At the r²SCAN+rVV10 level, Cl$_{8}$KNp$_{2}$ (space group P-1, No. 2) shows a modulus of the Np atomic spin moment with SO coupling of 3.16 μB and a total spin magnetization with SOC of 6.74 μB per formula unit.

According to r²SCAN+U, La$_{5}$MnO$_{16}$Os$_{3}$ (space group P-1, No. 2) has a modulus of the Mn atomic spin moment with SO coupling of 4.12 μB.